{"compound": "(Sb0.9585Rh0.0415)2Se3", "space_group": "Pnma", "system": "random mixed crystal", "method": "r2SCAN+rVV10", "ΔE_mix [meV atom⁻¹]": 5.9, "regular-solution interaction parameter [eV per shared site]": 0.372, "ρ [g/cm^3]": 5.79, "volume in excess of the Vegard's law prediction [%]": 0.0}